| formula | space group | case | theory | remark | result |
|---|---|---|---|---|---|
| bixbyite indium oxide | Ia-3, No. 206 | Zn_In-V_In | hybrid DFT (HSE06) | the host may rearrange around Zn_In–v_In(+2); the host may rearrange around Zn_In–v_In(+1) | (2+/+) CTL above the VBM 0.43 eV; (2+/+) CTL below the CBM 2.18 eV |
| In3RhY2 | Pmm2, No. 25 | - | DFT (r2SCAN) | - | Vzz(Rh) 11.0 ×10²¹ V/m²; asymmetry parameter of the electric field gradient at Rh 0.40 |